Calculated properties

Crystal & Symmetry & System & Theory & Remark & Result \\
\hline
orthorhombic YO & Pmmn & - & r2SCAN & - & valence-band separation Ev1 − Ev2 within the VBM spin channel 0.69 eV \\
orthorhombic BaB4Se7 & Pmn21 & temp. 300 K & r2SCAN & - & cubic anharmonic force as a percentage of the harmonic force at classical thermal displacements 15; 4ph percentage of the scattering rate of heat-carrying modes 7; Wigner coherence term as a percentage of total κL 5 \\
antifluorite Rb2Te & Fm-3m & - & r²SCAN+rVV10 & - & bulk elastic modulus 13 GPa \\
Cs3PmAc2Te6 & C2/m & - & r²SCAN+rVV10 & - & hole effective mass along a 0.60 m0; hole mass along the b-axis 0.61 m0; effective mass of holes along c* 2.7 m0 \\
LiGeTaO5 & P21/c & - & r2SCAN & - & specific heat cv at 298 K 0.428 kJ/(kg K) \\
tetragonal Y2S3 & P-4m2 & temperature: 300 & r2SCAN & - & phonon thermal conductivity along the c axis at 300 K from r2SCAN Boltzmann transport calculations 5.88 W/(m K) \\
C14H8Ag2N8 & P-1 & holes & r²SCAN+SOC & - & thermoelectric power (TEP) at 600 K with doping of 1e+18 per cubic centimetre 759 μV K⁻¹; thermoelectric power (TEP) at 600 K with doping of 1e+19 per cubic centimetre 561 μV K⁻¹; thermoelectric power (TEP) at 600 K with doping of 1e+20 per cubic centimetre 362 μV K⁻¹; thermoelectric power (TEP) at 600 K with doping of 1e+21 per cubic centimetre 163 μV K⁻¹ \\
Na3BeAlSi2O8 & P21212 & - & r2SCAN & - & elastic constant C11 131 GPa; elastic constant C12 58.4 GPa; elastic constant C13 53.2 GPa; elastic constant C22 130 GPa; elastic constant C23 52.8 GPa; elastic constant C33 130 GPa \\
Pa5S6 & C2/m & - & r2SCAN & - & formation energy from the elements -1.80 eV per atom \\
Pd5Au6Sn & Immm & - & r2SCAN & - & average Pd Bader charge 0.00 e; average Au Bader charge -0.16 e; average Sn Bader charge 0.96 e \\
monoclinic Cs4Cu2Cd5S8 & C2 & - & r2SCAN & - & average volume per atom 28.5 A^3/atom \\
cubic ZnSe2(100) grown on tetragonal NdOBr(001) & - & - & r²SCAN+rVV10 & - & work per unit area to separate the interface into two free surfaces 0.213 J m-2; shortest interatomic distance across the interface 3.47 angstrom; interface dipole (ID) 0.0414 eV \\
rhombohedral La2N & R-3m & wavelength: 633, thickness: 10 & r2SCAN & - & b* 30; C* 31; total solar absorptance of a smooth, flat surface 44 %; visible light transmission (VLT) at 10 nm film thickness 44 %; hyperbolic bandwidth 0.00 eV; reflectance contrast between polarisations at 633 nm 11 points \\
orthorhombic GeNF & Cmc21 & - & r²SCAN+rVV10 & - & bandgap pressure coefficient αP 23.3 meV/GPa; calculated dE_g/d ln V -1.13 eV; calculated logarithmic volume derivative of the minimum direct bandgap -2.13 eV; bulk modulus (K) 48.5 GPa \\
monoclinic CsPuGeSe3 & P21/m & - & r²SCAN+rVV10 & - & magnetic moment on the plutonium atom 4.80 μB \\
Y3InGa3 & C2/m & - & r2SCAN & - & average Y Bader charge 1.52 e; average In Bader charge -0.61 e; average Ga Bader charge -1.32 e \\
monoclinic La4IrIn & C2/c & - & r2SCAN & - & average La Bader charge 0.90 e; average Ir Bader charge -1.83 e; average In Bader charge -1.77 e \\
orthorhombic AgScZrS4 & Imma & temp. 600 K & r2SCAN & - & phonon frequency at 50% of cumulative κ_lat (grain size 100 nm) 44 cm-1; phonon frequency at 90% of cumulative κ_lat (grain size 100 nm) 178 cm-1 \\
tetragonal Ti4MoC4 & I4/m & - & the RPA on formation and cohesion (on r²SCAN's orbitals) & - & cohesive energy E_coh from ACFDT-RPA 6.65 eV per atom \\
tetragonal Sr2Zn4InSi3 & P-4m2 & - & r2SCAN & metallic, and in good metals electrons carry most of the heat & bulk/shear modulus ratio 1.70; longitudinal sound velocity vL 4.74 km/s; S-wave velocity VS 2.72 km/s; Debye-averaged speed of sound 3.02 km/s; θ_Debye 331 K; minimum lattice contribution to the thermal conductivity 0.77 W/(m K) \\
Ge covered by Nb0.6Ta0.4O2.5 & - & - & dielectric-dependent PBE0 & a learned potential made the glass; this method failed its lab check & calculated band gap of the dielectric 5.055 eV \\
monoclinic C17H14BFN2O2 & P21 & - & r²SCAN+rVV10 & - & electron density-of-states effective mass 13 m0; electron effective density of states (Nc) at 300 K 1.1e+21 cm^-3; energy of the next conduction band above the lowest one 0.00 eV; hole effective mass 4.9 m0; valence-band density-of-states effective mass 5.9 m0; effective valence band density of states (300 K) 3.6e+20 cm^-3 \\
monoclinic Na2BeB2O5 & C2/c & temp. 300 K & r2SCAN & - & κph 2.9 W/(m K); lattice thermal conductivity without isotope scattering 3.0 W/(m K); lattice thermal conductivity at a grain size of 100 nm 2.5 W/(m K); lattice thermal diffusivity αL 1.2 mm²/s; isochoric volumetric heat capacity 2.47 MJ/(m³ K); heat-capacity-weighted anharmonic linewidth (% of frequency) 3.1 \\
ScVF7 & Cmcm & - & HSE06 & - & ion-clamped dielectric constant 2.49; optical refractive index 1.58; birefringence magnitude 0.029; optical reflectivity at photon energies below Eg 0.050; electronic polarizability 9.05 Å³ per formula unit \\